With r2SCAN+rVV10, we obtain for CaInP in P4/nmm an average interband ε₂ between 800 and 2500 nm of 10.
With r²SCAN, we obtain for FePt6Zn in P4/mmm, No. 123 an average interband ε₂ between 800 and 2500 nm of 45.
Calculations on Ba2AuGaP in P2_1/m, No. 11 with r2SCAN+rVV10 yield an average interband ε₂ between 800 and 2500 nm of 13.
With r²SCAN, we obtain for LaNiAgGe2 in I-4m2 an average interband ε₂ between 800 and 2500 nm of 18.
With r²SCAN, we obtain for La3Ir2Pt2Si4 in Immm an average interband ε₂ between 800 and 2500 nm of 28.
With r²SCAN, we obtain for Ti2TaPb in P4/mmm an average interband ε₂ between 800 and 2500 nm of 30.
Calculations on ScCoIr2B in P4/mmm, No. 123 with r²SCAN yield an average interband ε₂ between 800 and 2500 nm of 13.
Calculations on Lu5Re2C7 in Cmmm, No. 65 with r²SCAN yield an average interband ε₂ between 800 and 2500 nm of 17.
Calculations on Cs2AgPbF6 in Fm-3m, No. 225 with r²SCAN yield an average interband ε₂ between 800 and 2500 nm of 3.5.
Calculations on Zr2Ni2Bi in P4/mbm, No. 127 with r²SCAN yield an average interband ε₂ between 800 and 2500 nm of 40.
With r²SCAN, we obtain for Ca2RuGe2 in C2/m, No. 12 an average interband ε₂ between 800 and 2500 nm of 19.
With r²SCAN, we obtain for ScGa3 in P6_3/mmc, No. 194 an average interband ε₂ between 800 and 2500 nm of 49.
Calculations on Mn2FeIr in I-4m2, No. 119 with r²SCAN yield an average interband ε₂ between 800 and 2500 nm of 32.
With r²SCAN, we obtain for TaFeRuIr in Pmmm an average interband ε₂ between 800 and 2500 nm of 43.
With r²SCAN, we obtain for Zr3Rh4Si4 in Immm, No. 71 an average interband ε₂ between 800 and 2500 nm of 25.
Calculations on Ca2Zn6Sn3 in P-62m with r²SCAN yield an average interband ε₂ between 800 and 2500 nm of 19.
With r²SCAN, we obtain for HfPd8Ga2 in C2/m, No. 12 an average interband ε₂ between 800 and 2500 nm of 43.
With r²SCAN, we obtain for Sc3Rh3Ge2As in P-62m, No. 189 an average interband ε₂ between 800 and 2500 nm of 22.
With r²SCAN, we obtain for Ti2C in Pnma, No. 62 an average interband ε₂ between 800 and 2500 nm of 29.
Calculations on La5PdSe4 in I4/mmm, No. 139 with r2SCAN+rVV10 yield an average interband ε₂ between 800 and 2500 nm of 21.
Calculations on CuAgAuGa in F-43m with r²SCAN yield an average interband ε₂ between 800 and 2500 nm of 20.
With r²SCAN, we obtain for LaPd4B in P6/mmm, No. 191 an average interband ε₂ between 800 and 2500 nm of 32.
With r²SCAN, we obtain for LaNiRuSi2 in I-4m2, No. 119 an average interband ε₂ between 800 and 2500 nm of 26.
Calculations on Ir9In5B4 in P-62m, No. 189 with r²SCAN yield an average interband ε₂ between 800 and 2500 nm of 30.
With r²SCAN, we obtain for Sr2MgIn3Al4 in P-4m2, No. 115 an average interband ε₂ between 800 and 2500 nm of 22.
With r²SCAN, we obtain for Zr4N5 in C2/m an average interband ε₂ between 800 and 2500 nm of 11.
Calculations on Mo2Ni6Cu in P4_2/mnm, No. 136 with r²SCAN yield an average interband ε₂ between 800 and 2500 nm of 51.
Calculations on MgIrAs in Pnma, No. 62 with r²SCAN yield an average interband ε₂ between 800 and 2500 nm of 23.
With r²SCAN, we obtain for Hf4InC3 in P6_3/mmc, No. 194 an average interband ε₂ between 800 and 2500 nm of 23.
Calculations on TiNbCAs in P-6m2, No. 187 with r²SCAN yield an average interband ε₂ between 800 and 2500 nm of 39.
With r²SCAN, we obtain for LaCoN in P42/mmc an average interband ε₂ between 800 and 2500 nm of 24.
With r2SCAN+rVV10, we obtain for Sc3SnTe2 in C2/m an average interband ε₂ between 800 and 2500 nm of 8.8.